First-principles data

Q: What does DFT (r2SCAN) give for the (103) surface of Ba2TaO4 (space group I4/mmm) (ending in half a plane of O over O and Ba)?
A: The surface energy is 0.86 J/m².

Task: estimate the DFT (r2SCAN) result for WBe12 (space group I4/mmm).
Answer: elastic constant (C11) 420 GPa, elastic constant (C12) -8.8 GPa, elastic constant (C13) 40.1 GPa, elastic constant (C33) 359 GPa, elastic constant (C44) 169 GPa and elastic constant (C66) 143 GPa

Q: What does DFT (r2SCAN) give for RuIrP (space group F-43m, no. 216)?
A: The interband ε2 (3 eV) is 10 and the interband ε2 (5 eV) is 8.8.

Q: What does r2SCAN+rVV10 give for amorphous Sn13In10.9Si8.1Hf3.2O64.9 (remark: a learned potential made the glass; this method failed its lab check; its conductivities tend to be low)?
A: The Allen-Feldman thermal conductivity (600 K) is 0.784 W/(m K).

Q: What does DFT (r2SCAN) give for Cu3NbSe3S (space group R3m) (at 300 K)?
A: The cubic forces at classical thermal displacements percent of harmonic is 18, the four phonon percent of heat carrying phonons scattering is 12 and the tunnelling percent of conductivity is 1.

Task: estimate the r2SCAN shifted to the HSE06 gap result for Bi2O2(SeO4) (space group Ccce, no. 68).
Answer: refractive index at long wavelengths 2.21, electronic permittivity 4.88, refractive index at 589 nm 2.28, birefringence at long wavelengths 0.034, birefringence at 589 nm 0.041 and Abbe number 24

Task: estimate the r2SCAN+SOC result for NaLaCdCl6 (space group P-31c).
Answer: valence spin splitting 0.00 meV, valence spin splitting coefficient α 0.00 eV Å, conduction spin splitting 0.00 meV and conduction spin splitting coefficient α 0.00 eV Å

Task: estimate the r2SCAN+rVV10 shifted to the HSE06 gap result for CsTiP2S8 (space group Cc, no. 9).
Answer: refractive index at long wavelengths 2.28, electronic permittivity 5.19, refractive index at 589 nm 2.50, birefringence at long wavelengths 0.127, birefringence at 589 nm 0.161 and onset of direct absorption at 1 per μm 2.45 eV

Task: estimate the DFT (r2SCAN) result for LuHfAu4 (space group P4/mmm, no. 123).
Answer: density 16.64 g/cm³, energy above competing phases 9 meV/atom, cohesive energy 4.83 eV/atom and states at Fermi level 0.22 per eV per atom

Q: What does r2SCAN+rVV10 give for Ba2MgZrSe5 (space group Cmc21, no. 36)?
A: The formation energy is -1.92 eV per atom.

Q: What does DFT (r2SCAN) give for Nb4GaC2 (space group Cmcm, no. 63)?
A: The magnetic moment is 0.00 μB per atom.

Task: estimate the HSE06+SOC result for n-type carriers in γ-indium monoselenide.
Answer: highest power factor over relaxation time (with a coefficient of at least 100 microvolt per K, 600 K) 3.9 ×10¹⁰ W/(m K² s) and highest power factor over relaxation time (with a coefficient of at least 100 microvolt per K, 900 K) 7.9 ×10¹⁰ W/(m K² s)